{"compound": "tetragonal Hf2TiTaN", "space_group": "P4/mmm", "method": "SevenNet-0 (machine-learned potential)", "shear modulus (Hill average) [GPa]": 49.46, "Young's modulus (Hill average) [GPa]": 133.4, "elastic constant C11 [GPa]": 259.6, "elastic constant C12 [GPa]": 108.8, "elastic constant C13 [GPa]": 105.9, "elastic constant C33 [GPa]": 179.5}
{"compound": "monoclinic NaRuO2", "space_group": "C2/m", "method": "r2SCAN", "sunlight absorbed by an opaque piece [%]": 74, "daylight through a 10 nm film [%]": 92, "width of hyperbolic range [eV]": 0.23, "mean interband ε2 from 800 to 2500 nm": 8.9}
{"compound": "cubic LaTi2Al20", "space_group": "Fd-3m", "method": "LDA", "longitudinal speed of sound [km/s]": 7.36, "transverse speed of sound [km/s]": 4.46, "Debye temperature [K]": 574}
{"compound": "tetragonal Sr2PdGa10", "space_group": "I4/mmm", "method": "r2SCAN", "unscreened plasma energy of free electrons [eV]": 4.92, "least unscreened plasma energy over polarisations [eV]": 2.88, "lowest plasmon [eV]": 13.26, "plasmonic quality −ε1/ε2 at 633 nm": 0.05, "sunlight absorbed by an opaque piece [%]": 36, "daylight through a 10 nm film [%]": 20}